Computed values

BaIn (space group Cmcm) | r²SCAN | field gradient Vzz (In) 3.74 ×10²¹ V/m² | field gradient's asymmetry (In) 0.63 | quadrupole coupling size (In) 69.9 MHz | highest NQR line (In) 11.3 MHz
Hf2Ni3IrSi4 (space group P-4m2) | r²SCAN | field gradient Vzz (Hf) 11.0 ×10²¹ V/m² | quadrupole coupling size (Hf) 893 MHz | highest NQR line (Hf) 191 MHz
VAgAu4 (space group Pmmm) | r²SCAN | field gradient Vzz (V) -0.86 ×10²¹ V/m² | quadrupole coupling size (V) 1.08 MHz | highest NQR line (V) 0.208 MHz | field gradient Vzz (Ag) 1.27 ×10²¹ V/m² | field gradient's asymmetry (Ag) 0.99
Zr<sub>3</sub>Sb (space group I-4) | r²SCAN | field gradient Vzz (Sb) 5.54 ×10²¹ V/m² | field gradient's asymmetry (Sb) 0.08 | quadrupole coupling size (Sb) 72.7 MHz | highest NQR line (Sb) 21.8 MHz
SrPd<sub>3</sub>Be<sub>2</sub> (space group P6/mmm) | r²SCAN | field gradient Vzz (Sr) 9.12 ×10²¹ V/m² | field gradient's asymmetry (Sr) 0.00 | quadrupole coupling size (Sr) 67.3 MHz | highest NQR line (Sr) 11.2 MHz | field gradient Vzz (Pd) -12.4 ×10²¹ V/m² | field gradient's asymmetry (Pd) 0.18
SnW<sub>3</sub>(PO<sub>4</sub>)<sub>6</sub> (space group P1) | r²SCAN+U | field gradient Vzz (Sn) 1.50 ×10²¹ V/m² | field gradient's asymmetry (Sn) 0.11
AgCu<sub>4</sub>F<sub>7</sub> (space group Imm2) | r²SCAN+U | field gradient Vzz (Ag) 3.16 ×10²¹ V/m² | field gradient's asymmetry (Ag) 0.43
Ca<sub>2</sub>Sn<sub>3</sub> (space group P4/mbm) | r²SCAN | field gradient Vzz (Ca) 1.75 ×10²¹ V/m² | field gradient's asymmetry (Ca) 0.50 | quadrupole coupling size (Ca) 1.72 MHz | highest NQR line (Ca) 0.359 MHz
Nb2CSe2 (space group R-3m) | r²SCAN+rVV10 | field gradient Vzz (Se) -8.61 ×10²¹ V/m² | field gradient's asymmetry (Se) 0.00
Y<sub>8</sub>NiSe<sub>4</sub>S<sub>3</sub> (space group R-3m) | r²SCAN | field gradient Vzz (Ni) -0.49 ×10²¹ V/m² | field gradient's asymmetry (Ni) 0.00 | quadrupole coupling size (Ni) 1.94 MHz | highest NQR line (Ni) 0.968 MHz | field gradient Vzz (S) 1.42 ×10²¹ V/m² | field gradient's asymmetry (S) 0.88
Ag<sub>6</sub>CuF<sub>8</sub> (space group C2/m) | r²SCAN+U | field gradient Vzz (Cu) -22.5 ×10²¹ V/m² | field gradient's asymmetry (Cu) 0.05 | quadrupole coupling size (Cu) 120 MHz | highest NQR line (Cu) 59.9 MHz
CoRuIr6 (space group P4/mmm) | r²SCAN | field gradient Vzz (Co) 3.15 ×10²¹ V/m² | field gradient's asymmetry (Co) 0.39 | quadrupole coupling size (Co) 32.0 MHz | highest NQR line (Co) 6.76 MHz | field gradient Vzz (Ru) 0.37 ×10²¹ V/m²
Au<sub>2</sub>SeS (space group Cm) | r²SCAN+rVV10 | field gradient Vzz (Se) -16.2 ×10²¹ V/m² | field gradient's asymmetry (Se) 0.03 | field gradient Vzz (S) -6.26 ×10²¹ V/m² | field gradient's asymmetry (S) 0.19 | quadrupole coupling size (S) 10.5 MHz | highest NQR line (S) 5.28 MHz
ZnIrAsO<sub>6</sub> (space group P-31c) | r²SCAN | field gradient Vzz (Zn) -0.60 ×10²¹ V/m² | field gradient's asymmetry (Zn) 0.00 | quadrupole coupling size (Zn) 1.76 MHz | highest NQR line (Zn) 0.527 MHz | field gradient Vzz (As) 2.95 ×10²¹ V/m² | field gradient's asymmetry (As) 0.00
SrNiZn (space group P-6m2) | r²SCAN | field gradient Vzz (Sr) -4.53 ×10²¹ V/m² | field gradient's asymmetry (Sr) 0.00 | quadrupole coupling size (Sr) 33.4 MHz | highest NQR line (Sr) 5.56 MHz | field gradient Vzz (Ni) 1.13 ×10²¹ V/m² | field gradient's asymmetry (Ni) 0.00
Tm<sub>2</sub>SiO<sub>5</sub> (space group P2<sub>1</sub>/c) | r²SCAN | field gradient Vzz (Si) 2.98 ×10²¹ V/m² | field gradient's asymmetry (Si) 0.86
LaAgIn6 (space group Cmmm) | r²SCAN | field gradient Vzz (La) 2.63 ×10²¹ V/m² | field gradient's asymmetry (La) 0.46 | quadrupole coupling size (La) 13.1 MHz | highest NQR line (La) 2.75 MHz | field gradient Vzz (Ag) 7.31 ×10²¹ V/m² | field gradient's asymmetry (Ag) 0.02
RbIBr<sub>4</sub> (space group C2/c) | r²SCAN+rVV10 | field gradient Vzz (Rb) 2.01 ×10²¹ V/m² | field gradient's asymmetry (Rb) 0.78 | quadrupole coupling size (Rb) 6.49 MHz | highest NQR line (Rb) 3.56 MHz | field gradient Vzz (I) -156 ×10²¹ V/m² | field gradient's asymmetry (I) 0.01
K<sub>2</sub>Fe(AsO<sub>4</sub>)<sub>2</sub> (space group P-3) | r²SCAN+U | field gradient Vzz (K) -1.86 ×10²¹ V/m² | field gradient's asymmetry (K) 0.45 | quadrupole coupling size (K) 2.72 MHz | highest NQR line (K) 1.41 MHz | field gradient Vzz (Fe) -1.47 ×10²¹ V/m² | field gradient's asymmetry (Fe) 0.60
KTl<sub>2</sub>Pb<sub>2</sub>Br<sub>7</sub> (space group Imm2) | r²SCAN+rVV10 | field gradient Vzz (Pb) -10.6 ×10²¹ V/m² | field gradient's asymmetry (Pb) 0.98
K<sub>2</sub>TlBSe<sub>3</sub> (space group P2<sub>1</sub>/m) | r²SCAN+rVV10 | field gradient Vzz (B) 2.29 ×10²¹ V/m² | field gradient's asymmetry (B) 0.03 | quadrupole coupling size (B) 2.25 MHz | highest NQR line (B) 1.13 MHz
La3RuPt (space group P21/c) | r²SCAN | field gradient Vzz (Ru) -10.5 ×10²¹ V/m² | field gradient's asymmetry (Ru) 0.83 | quadrupole coupling size (Ru) 117 MHz | highest NQR line (Ru) 31.8 MHz
Ca<sub>4</sub>Ga<sub>2</sub>Sn<sub>5</sub> (space group P2/m) | r²SCAN | field gradient Vzz (Ga) 3.99 ×10²¹ V/m² | field gradient's asymmetry (Ga) 0.36 | quadrupole coupling size (Ga) 16.5 MHz | highest NQR line (Ga) 8.41 MHz
HoCuSi (space group P6<sub>3</sub>/mmc) | r²SCAN | field gradient Vzz (Cu) 7.32 ×10²¹ V/m² | field gradient's asymmetry (Cu) 0.00 | quadrupole coupling size (Cu) 38.9 MHz | highest NQR line (Cu) 19.5 MHz | field gradient Vzz (Si) 0.40 ×10²¹ V/m² | field gradient's asymmetry (Si) 0.00
CaAgSn<sub>2</sub> (space group Cmcm) | r²SCAN | field gradient Vzz (Ca) 0.80 ×10²¹ V/m² | field gradient's asymmetry (Ca) 0.24 | quadrupole coupling size (Ca) 0.786 MHz | highest NQR line (Ca) 0.167 MHz | field gradient Vzz (Ag) 1.13 ×10²¹ V/m² | field gradient's asymmetry (Ag) 0.17
CuTe<sub>2</sub>Se<sub>2</sub> (space group C2/c) | r²SCAN+rVV10 | field gradient Vzz (Cu) 0.37 ×10²¹ V/m² | field gradient's asymmetry (Cu) 0.37 | quadrupole coupling size (Cu) 1.96 MHz | highest NQR line (Cu) 1.00 MHz | field gradient Vzz (Te) -69.4 ×10²¹ V/m² | field gradient's asymmetry (Te) 0.37
FeSnSbO<sub>6</sub> (space group P-31c) | r²SCAN+U | field gradient Vzz (Fe) 0.36 ×10²¹ V/m² | field gradient's asymmetry (Fe) 0.00 | field gradient Vzz (Sn) 6.59 ×10²¹ V/m² | field gradient's asymmetry (Sn) 0.00 | field gradient Vzz (Sb) 4.71 ×10²¹ V/m² | field gradient's asymmetry (Sb) 0.00
Ba3Zn2NpO9 (space group P-3m1) | r²SCAN | field gradient Vzz (Zn) 0.60 ×10²¹ V/m² | field gradient's asymmetry (Zn) 0.00 | quadrupole coupling size (Zn) 1.77 MHz | highest NQR line (Zn) 0.531 MHz
Sc2ZrZn2 (space group Cmcm) | r²SCAN | field gradient Vzz (Zr) 3.45 ×10²¹ V/m² | field gradient's asymmetry (Zr) 0.44 | quadrupole coupling size (Zr) 14.7 MHz | highest NQR line (Zr) 4.25 MHz
Rb<sub>2</sub>Li<sub>2</sub>SnO<sub>4</sub> (space group C2/m) | r²SCAN | field gradient Vzz (Rb) -6.95 ×10²¹ V/m² | field gradient's asymmetry (Rb) 0.02 | quadrupole coupling size (Rb) 22.4 MHz | highest NQR line (Rb) 11.2 MHz | field gradient Vzz (Li) -0.16 ×10²¹ V/m² | field gradient's asymmetry (Li) 0.44
C<sub>14</sub>H<sub>15</sub>FeNO<sub>2</sub> (space group P2<sub>1</sub>) | r²SCAN+rVV10 | field gradient Vzz (N) -5.84 ×10²¹ V/m² | field gradient's asymmetry (N) 0.64 | quadrupole coupling size (N) 2.89 MHz | highest NQR line (N) 2.63 MHz | field gradient Vzz (Fe) 11.3 ×10²¹ V/m² | field gradient's asymmetry (Fe) 0.11
Tl<sub>2</sub>AgCeCl<sub>6</sub> (space group P2<sub>1</sub>/c) | r²SCAN+U | field gradient Vzz (Tl) -3.50 ×10²¹ V/m² | field gradient's asymmetry (Tl) 0.24 | field gradient Vzz (Ag) 1.29 ×10²¹ V/m² | field gradient's asymmetry (Ag) 0.98